Calculated properties

With r²SCAN, we obtain for monoclinic As1 F8 K2 (C2/m) a total magnetic moment per formula unit of 1.00 Bohr magnetons.
Calculations on ScCo2Sn (Pm-3m) with HSE12s (remark: another spin order may be lower) yield a total spin moment of 2.38 μB/formula unit.
With SCAN, we obtain for MnCoP4 (P2/m) (remark: another spin order may be lower) a magnetic moment of 0.93 μB per formula unit.
Calculations on Lu7Bi8ScO32 (I222) with B3LYP yield a magnetic moment of 0.00 μB per formula unit.
Calculations on ScAlSiO5 (Pnma) with r²SCAN yield a magnetic moment per formula unit of 0.00 μB.
Calculations on orthorhombic SrWO4 (strontium tungstate) (Cmcm) with PBE yield a total magnetic moment per formula unit of 0.00 Bohr magnetons.
Calculations on monoclinic Ag1 Cr1 Se4 (P2/m) with GAM yield a net moment per formula unit of 0.00 μB.
With r²SCAN, we obtain for monoclinic V3O7 (trivanadium heptoxide) (C2) (remark: the magnetic order is undecided) a magnetic moment of 1.0 μB per formula unit.